Q: What does r2SCAN + spin-orbit coupling give for electrons in the conduction band of Nb2O8ZnZr in #3?
A: The absolute Seebeck coefficient S(T = 600 K) at doping level N = 1e+18 cm⁻³ is -795 μV/K, the absolute Seebeck coefficient S(T = 600 K) at doping level N = 1e+19 cm⁻³ is -596 μV/K, the absolute Seebeck coefficient S(T = 600 K) at doping level N = 1e+20 cm⁻³ is -399 μV/K and the absolute Seebeck coefficient S(T = 600 K) at doping level N = 1e+21 cm⁻³ is -208 μV/K.

Task: estimate the HSE06 + spin-orbit coupling result for electrons in the conduction band of zircon-type LaO4V.
Answer: absolute Seebeck coefficient S(T = 600 K) at doping level N = 1e+18 cm⁻³ -600 μV/K, absolute Seebeck coefficient S(T = 600 K) at doping level N = 1e+19 cm⁻³ -402 μV/K, absolute Seebeck coefficient S(T = 600 K) at doping level N = 1e+20 cm⁻³ -212 μV/K and absolute Seebeck coefficient S(T = 600 K) at doping level N = 1e+21 cm⁻³ -71 μV/K

Task: estimate the r2SCAN + spin-orbit coupling result for holes in TlHCO2 in Pnna.
Answer: absolute Seebeck coefficient S(T = 600 K) at doping level N = 1e+18 cm⁻³ 664 μV/K, absolute Seebeck coefficient S(T = 600 K) at doping level N = 1e+19 cm⁻³ 466 μV/K, absolute Seebeck coefficient S(T = 600 K) at doping level N = 1e+20 cm⁻³ 270 μV/K and absolute Seebeck coefficient S(T = 600 K) at doping level N = 1e+21 cm⁻³ 96 μV/K

Q: What does HSE06 + spin-orbit coupling give for electrons in the conduction band of ordered Mg0.5Zn0.5GeO3 in #15?
A: The absolute Seebeck coefficient S(T = 600 K) at doping level N = 1e+18 cm⁻³ is -445 μV/K, the absolute Seebeck coefficient S(T = 600 K) at doping level N = 1e+19 cm⁻³ is -252 μV/K and the absolute Seebeck coefficient S(T = 600 K) at doping level N = 1e+20 cm⁻³ is -92 μV/K.

Task: estimate the r2SCAN + spin-orbit coupling result for positive charge carriers (holes) in ordered Hg0.5Cd0.5O in #12 (remark: The undoped crystal's own electrons and holes change the coefficient by 10 μV/K or more up to 10¹⁸ per cm³ at 900 K, and the second set's often at heavier doping and lower temperature too. Those values hang on the gap, and on giving electrons and holes the same relaxation time. r2SCAN usually makes a gap too narrow. HSE06 gives these bands a gap of 1.97 eV).
Answer: absolute Seebeck coefficient S(T = 600 K) at doping level N = 1e+18 cm⁻³ 801 μV/K, absolute Seebeck coefficient S(T = 600 K) at doping level N = 1e+19 cm⁻³ 604 μV/K, absolute Seebeck coefficient S(T = 600 K) at doping level N = 1e+20 cm⁻³ 406 μV/K and absolute Seebeck coefficient S(T = 600 K) at doping level N = 1e+21 cm⁻³ 212 μV/K

Task: estimate the r2SCAN + spin-orbit coupling result for positive charge carriers (holes) in Te3Zr in #11 (remark: The undoped crystal's own electrons and holes change the coefficient by 10 μV/K or more up to 10²¹ per cm³ at 300 K, up to 10²¹ at 600 K and up to 10²¹ at 900 K, and the second set's often at heavier doping and lower temperature too. Those values, of which some even have their sign reversed, hang on the overlap, and on giving electrons and holes the same relaxation time. r2SCAN can close a real gap. HSE06 gives these bands no gap).
Answer: absolute Seebeck coefficient S(T = 600 K) at doping level N = 1e+18 cm⁻³ -35 μV/K, absolute Seebeck coefficient S(T = 600 K) at doping level N = 1e+19 cm⁻³ -36 μV/K, absolute Seebeck coefficient S(T = 600 K) at doping level N = 1e+20 cm⁻³ -37 μV/K and absolute Seebeck coefficient S(T = 600 K) at doping level N = 1e+21 cm⁻³ -50 μV/K

Q: What does r2SCAN + spin-orbit coupling give for electrons in the conduction band of tetragonal double perovskite O6Sr2WZn?
A: The absolute Seebeck coefficient S(T = 600 K) at doping level N = 1e+18 cm⁻³ is -792 μV/K, the absolute Seebeck coefficient S(T = 600 K) at doping level N = 1e+19 cm⁻³ is -593 μV/K, the absolute Seebeck coefficient S(T = 600 K) at doping level N = 1e+20 cm⁻³ is -396 μV/K and the absolute Seebeck coefficient S(T = 600 K) at doping level N = 1e+21 cm⁻³ is -204 μV/K.

Q: What does HSE06 + spin-orbit coupling give for electrons in the conduction band of O8SrTiV2 in #12?
A: The absolute Seebeck coefficient S(T = 600 K) at doping level N = 1e+18 cm⁻³ is -635 μV/K, the absolute Seebeck coefficient S(T = 600 K) at doping level N = 1e+19 cm⁻³ is -437 μV/K, the absolute Seebeck coefficient S(T = 600 K) at doping level N = 1e+20 cm⁻³ is -242 μV/K and the absolute Seebeck coefficient S(T = 600 K) at doping level N = 1e+21 cm⁻³ is -68 μV/K.